First-principles data

Within r2SCAN+rVV10, the rubidium silver zirconium chloride RbAgZrCl₆ (P3̄1c) is found to have an electron density-of-states effective mass of 4.4 m₀, a NC (300 K) of 2.3e+20 cm^-3, a splitting between the lowest and second-lowest conduction bands of 0.00 eV, a valence-band hole effective mass of 17 m₀, a hole density-of-states effective mass of 20 m₀ and a valence-band effective DOS at 300 K of 2.3e+21 cm^-3.
Within LDA, CdSnGeO2Br2 (Cm) is found to have an atomic volume of 20.5 A^3/atom.